Simulation summary

Within r2SCAN, Ca4PdGe3 [No. 25] is found to have a resistivity times mean free path along worst axis of 52.9 ×10⁻¹⁶ Ω m².
Within r2SCAN, Sc6GeAs2Se3 [No. 12] is found to have a bulk modulus of 86 GPa.
Sc6Co5Al7 [No. 193] was studied in r2SCAN, where its states at the Fermi level per eV per atom of its element (Sc 3d) equals 0.64, its states at the Fermi level per eV per atom of its element (Co 3d) equals 0.81 and its states at the Fermi level per eV per atom of its element (Al 3p) equals 0.35.
Fr2NaGdF6 [No. 225] was studied in r²SCAN shifted to the HSE06 gap, where its onset of direct absorption at 10 per μm equals 9.49 eV, its direct absorption at 589 nm equals 0.00 per μm and its efficiency of an ideal solar cell 0.5 μm thick by direct absorption equals 0.0 %.